Calculated properties

* B-type scandium(III) oxide in C2/m, V_{O}, lattice site 4i, frac. coords [0.03, 0, 0.66]: r²SCAN with HSE06 band edges (remark: further charges may be stable) ZPL (h⁺ capture at q = +1) 3.55 eV, mean phonon energy Eph for capture of a hole by the +1 charge state 53 meV, vertical emission energy for radiative hole capture by the +1 state 2.24 eV
* MnPd5Al in P4/mmm: r2SCAN meta-GGA largest sphere-integrated spin magnetisation 4.18 Bohr magnetons
* CuAlTe2 in Pm, at 0.5 GPa: OFR2 computed energy gap 0.65 eV [expt.: CuAlTe2 (chalcopyrite, I-42d) at ambient pressure: band gap 2.06 eV (300 K)]
* calcium tartrate (C4H4CaO6) in C2/c, N_{O}, 8f site at (0.05, 0.34, 0.99): r²SCAN+rVV10 with HSE06 band edges luminescence band width at 300 K for capture of an electron by the defect with charge 0 1.09 eV